Computed values

MgVO₃ [Cmcm, #63], T = 300 K by r2SCAN+U -> lattice thermal conductivity within one 100 nm grain (a) 7.6 W/(m K), lattice thermal conductivity within one 100 nm grain (b) 5.9 W/(m K), lattice thermal conductivity within one 100 nm grain (c) 8.9 W/(m K)
SrCaSn₂P₂ [P4mm, #99] by r2SCAN+rVV10 -> permittivity at 633 nm (ε1) 7.6, permittivity at 633 nm (ε2) 8.6